First-principles data

- Dy₃GaO₆ (Cmc2₁, no. 36): r²SCAN strongest infrared line wavenumber 319 cm^-1, intensity of the strongest IR band 1505 km/mol, total IR intensity 7117 km/mol, highest longitudinal-optic (LO) polar mode frequency 687 cm^-1
- calcium thioaluminate (Fddd, no. 70): r²SCAN strongest infrared line wavenumber 458 cm^-1, intensity of the strongest IR band 779 km/mol, total IR intensity 3277 km/mol, highest longitudinal-optic (LO) polar mode frequency 530 cm^-1